Calculated properties

We ran DFT (LDA) on orthorhombic Sb₂ZnZr in Amm2, orthorhombic (in the ZrAlSb₂ lattice) and found that its average DOS within approximately ±0.2 eV of the Fermi level is 0.639 states/eV per atom. When ZrCuPdAl in F-43m is calculated with rev-vdW-DF2, the average DOS within approximately ±0.2 eV of the Fermi level is 0.404 states/eV per atom and the average band velocity magnitude at EF is 4.463 10⁵ m/s.